Calculated properties

| Crystal | Space group | System | Theory | Result |
|---|---|---|---|---|
| Na2SrCuF7 | No. 65 | - | r2SCAN | Debye-averaged speed of sound 3.21 km/s; max. P-wave velocity VP over all directions 6.34 km/s; min. single-crystal sound speed (all directions) 2.64 km/s; characteristic acoustic impedance of the polycrystalline material 19.3 MRayl; κ_min (Cahill, 300 K) 0.96 W/(m·K) |
| C | R-3m | sheet, 1 layer | LDA | energy of cleavage 0.2 J m⁻² |
| LuCo2B2 | No. 139 | - | r2SCAN | solar-weighted absorptance of a planar surface 46 %; Q_LSP (−ε′/ε″) at 633 nm 0.00; R(633 nm) 49 %; T_vis (daylight, 10 nm thick film) 30 %; reflectance difference between polarizations at 633 nm 4 points; ωp,mid/ωp,max (principal values) 0.78 |
| MgCl2 | No. 205 | - | r2SCAN+rVV10 | modulus of rigidity 27.4 GPa; elastic modulus 70.9 GPa |